formula, space group, system, method, remark, result
Sr2CuO2Br, "R-3m, #166", nitrogen at the oxygen position (NO), DFT-HSE06, -, (+1/0) level relative to the valence band maximum 0.74 eV; (+1/0) level's depth below the conduction band minimum 3.44 eV; (0/-1) level relative to the valence band maximum 2.34 eV; (0/-1) level's depth below the conduction band minimum 1.84 eV
RbTl2InBr4, "P2/m, #10", "lead at the thallium position (PbTl) (site 1 of 2), site fraction 1/8", DFT-HSE06, -, calculated largest spacing between adjacent energy levels near the Fermi level 2.405 eV; calculated energy separation between the highest filled and lowest empty states 0.000 eV
Ca4Hf4O11, Pm, holes, r2SCAN + SOC, "The undoped crystal's own electrons and holes change the coefficient by 10 μV/K or more up to 10¹⁸ per cm³ at 900 K, and the second set's often at heavier doping and lower temperature too. Those values hang on the gap, and on giving electrons and holes the same relaxation time. r2SCAN usually makes a gap too narrow. HSE06 gives these bands a gap of 1.52 eV", thermoelectric power (TEP) at 900 K with doping of 1e+18 per cubic centimetre 492 μV K⁻¹; thermoelectric power (TEP) at 900 K with doping of 1e+19 per cubic centimetre 415 μV K⁻¹; thermoelectric power (TEP) at 900 K with doping of 1e+20 per cubic centimetre 230 μV K⁻¹; thermoelectric power (TEP) at 900 K with doping of 1e+21 per cubic centimetre 94 μV K⁻¹
RbCu2Sc3Te6, "C2/m, #12", -, r2SCAN+rVV10, -, 5s orbital population per Te atom (occupied states) 1.8; centre of gravity of the occupied Te 5s states with respect to the top of the valence band -11.45 eV; 5p orbital population per Te atom (occupied states) 4.7; centre of gravity of the occupied Te 5p states with respect to the top of the valence band -3.01 eV
ZnF6, "P-1, #2", -, r2SCAN+rVV10, -, upper limit of the phonon spectrum 882 1/cm; highest long-wavelength LO phonon frequency ωLO 878 1/cm
AlV3O9, "C2/c, #15", "neutral vacant oxygen site (Va_O), 8f (0.17, 0.04, 0.85), under oxygen-rich growth conditions", DFT-r2SCAN, -, unrelaxed E_form 5.47 eV; change in net magnetic moment 2 μB
Na2AgAsS4, "I-4, #82", -, r2SCAN+rVV10, -, E_hull 30 meV atom⁻¹; atomization energy per atom 3.24 eV per atom; density ρ 3.28 g/cc
ScAgInSn, "Pmmm, #47", -, DFT-r2SCAN, -, C11 130 GPa; C12 60.3 GPa; C13 47.7 GPa; C22 125 GPa; C23 58.5 GPa; C33 110 GPa
nickel perchlorate (Ni(ClO4)2), "R-3, #148", -, r2SCAN+rVV10, -, magnetisation μ0M 0.17 T
GeSi9C2, "Pmm2, #25", uniaxial strain ε = +0.8% along [100], MS0, -, calculated band gap 0.2 eV
AuCr2S4, "Fd-3m, #227", -, DFT-r2SCAN, -, R at λ = 450 nm 35 %; R at λ = 550 nm 34 %; R at λ = 633 nm 33 %; R at λ = 650 nm 33 %
Na3Co2SbO6, C2/m, -, r2SCAN+U, -, net magnetic moment μ 0.5 μB per atom
YSc4Al2, "R-3m, #166", -, DFT-r2SCAN, -, net magnetic moment μ 0.0 μB per atom
LiAgH2F8, P-1, -, r2SCAN+rVV10, -, cell volume per atom 11 A^3/atom
C6H2CaO4S, "Pbcm, #57", -, r2SCAN+rVV10, -, B/G 3.44; longitudinal elastic wave velocity (vl) 5.81 km/s; shear-wave speed cs 2.66 km/s; average sound velocity 3.00 km/s; TD 392 K; minimum phonon thermal conductivity 1.2 W m⁻¹ K⁻¹
LiMg4V3O12, I-42d, -, DFT-HSE06, -, calculated band gap 4.9 eV
(10-11) Y8SiTe4Se3 surface, "R-3m, #166", "terminated by half a plane of Y, with TeSe2 (out of Te2Se2), 2 Y and 2 Y beneath", r2SCAN+rVV10, -, work function 2.2 eV
magnesium oxide (MgO), -, vacancy–nitrogen complex (VMg–NO), DFT-HSE06, N_O–v_Mg can rearrange into a lower defect, E_bind for Fermi energy at mid-gap (isolated defects minus complex) -0.52 eV; E_bind for Fermi energy at the conduction band edge (isolated defects minus complex) -1.63 eV; E_bind for neutral pair from neutral constituents (isolated defects minus complex) 2.23 eV
RbCa2Br5, Immm, -, r2SCAN+rVV10, -, electron effective mass 0.79 mₑ
CdPtGeO5, "C2/c, #15", "holmium at the cadmium position (HoCd), assuming phase equilibrium with the bulk decomposition products", r2SCAN with HSE06 band edges, further charges may be stable, defect formation energy with EF halfway between the VBM and CBM 1.42 eV
Co4B2S6O25, "P-1, #2", -, r2SCAN+U, -, 3d orbital population per Co atom (occupied states) 7.2; centre of gravity of the occupied Co 3d states with respect to the top of the valence band -2.33 eV; 2p orbital population per B atom (occupied states) 1.2; centre of gravity of the occupied B 2p states with respect to the top of the valence band -7.67 eV; 3p orbital population per S atom (occupied states) 1.2; centre of gravity of the occupied S 3p states with respect to the top of the valence band -6.99 eV
TiGeO4, P21212, -, DFT-PBEsol, -, lowest optical phonon frequency at Γ (imaginary shown as negative) 161.5 1/cm; orientation-averaged phonon thermal conductivity at 300 K 9.091 W m⁻¹ K⁻¹; orientation-averaged phonon thermal conductivity at 300 K for isotopically pure material 9.186 W m⁻¹ K⁻¹
MgVFe4, "F-43m, #216", -, DFT-r2SCAN, -, "L* 80; CIELAB a* (+ red, − green) 3; CIE b* -1; C*ab 3"
NbCoRu, C2/m, -, DFT-r2SCAN, -, N(EF) 0.69 per eV per atom